First-principles data

We ran hybrid DFT (HSE06) on TiKRbCl6 (P312) and found that its calculated energy gap is 3.68 eV. We ran hybrid DFT (HSE06) on a tin atom occupying a hafnium site in Al25Hf12.5O62.5 glass (site average) (remark: this method failed its lab check; a learned potential made the glass) and found that its effective U for charge state -1 is -0.73 eV. We ran DFT (r2SCAN) on Ag2PdSc8 (C2/m) and found that its shear modulus μ is 34.0 GPa, its modulus of elasticity is 88.5 GPa, its Poisson's ratio (μ) is 0.30, its theoretical density is 4.71 g/cm^3, its inverse volume compressibility is 74.0 GPa and its universal elastic anisotropy (AU) is 0.44. When the boron arsenide (110)/beryllium silicon nitride (010) interface is calculated with r²SCAN+rVV10 with HSE06 band edges, the VBO (BAs relative to BeSiN2) is 2.92 eV and the CBO (BAs relative to BeSiN2) is -1.83 eV. When CaP (P-62m) is calculated with DFT (r2SCAN), the electron density-of-states effective mass is 0.86 m_0, the effective conduction band density of states (300 K) is 2e+19 cm⁻³, the energy separation to the next conduction band is 0.26 eV, the hole eff. mass is 0.54 m_0, the hole density-of-states effective mass is 0.86 m_0 and the effective DOS Nv (T = 300 K) is 2e+19 cm⁻³. We ran DFT (r2SCAN) on Sn4ZnPt3Y2 (P-4m2) and found that its absorption cross section per particle volume (C_abs/V) for a small sphere immersed in water, 400 to 700 nm is 15 μm²/μm³ and its absorption cross section per particle volume (C_abs/V) for a small sphere immersed in water, 700 to 1350 nm is 7.8 μm²/μm³. When F on Te's site in Zn3BeTe4 (I-42m) (in the growth that favours it most) is calculated with r²SCAN+rVV10 with HSE06 band edges, the defect formation energy at mid-gap is 2.71 eV. We ran r²SCAN+rVV10 on Si0.63Al0.37O1.343N0.315 glass (remark: a learned potential made the glass) and found that its density (d) is 2.668 g/cm^3, its modulus of elasticity is 117.036 GPa, its ⟨CN_cation⟩ is 4.096, its bond length (mean) is 1.713 Å and its formation energy relative to the pure elements is -2.606 eV per atom. We ran r²SCAN+U on KCoF4 (Cmcm) and found that its magnitude of the Co quadrupole coupling constant is 151 MHz and its highest Co NQR frequency is 32.5 MHz. When Cs2MnO4 (Cc) is calculated with hybrid DFT (HSE06), the calculated energy gap is 2.06 eV. We ran hybrid DFT (HSE06) on LiRbSe (P4/nmm) and found that its high-frequency dielectric constant is 3.79, its index of refraction (n) is 1.95, its optical birefringence is 0.050, its reflectance in the transparent region below the gap is 0.103 and its electronic polarizability is 8.96 Å³ per formula unit. When MgAs2 (I4122) is calculated with r²SCAN's bands fitted to HSE06's (with spin-orbit coupling), the electronic band gap used (HSE06 hybrid functional, spin-orbit effects included) is 1.46 eV. When the TiBi2O5 (310) surface (Cmc2_1) (O termination above O) is calculated with DFT (r2SCAN), the energy of occupied surface states above the valence band maximum is 0.17 eV and the mean in-plane tensile surface stress is 0.0 N/m. When Ni3CaGe2 (P6/mmm) is calculated with DFT (r2SCAN), the optical reflectivity R at 450 nm is 41 %, the optical reflectivity R at 550 nm is 47 %, the optical reflectivity R at 633 nm is 54 % and the optical reflectivity R at 650 nm is 55 %. When C2/m Ta2Te3(20-1) on Pm-3m MgPd(110) is calculated with r²SCAN+rVV10, the work per unit area to separate the interface into two free surfaces is 0.990 J m⁻², the minimum distance across the interface d_min is 2.77 Å and the Φ(Ta2Te3) − Φ(MgPd) is 0.651 eV. We ran DFT-PBEsol on Li2NaKTe2 (P4mm) and found that its bulk modulus K is 23 GPa.